DFT results

cubic NiP2 (Pa-3) | HSE06 with spin–orbit coupling | undoped Seebeck coefficient with scattering by density of states (300 K): 99 μV/K | undoped Seebeck coefficient with scattering by density of states (600 K): 86 μV/K | undoped Seebeck coefficient with scattering by density of states (900 K): 68 μV/K
CdZnTe2 (I-42d) | r2SCAN with spin–orbit coupling | undoped Seebeck coefficient with scattering by density of states (900 K): -683 μV/K